Simulation summary

* NaTi2N3 (space group Cmcm): DFT-r2SCAN distance to the convex hull 73 meV/atom, cohesive energy E_c 5.56 eV/atom, ρ 3.65 g/cm3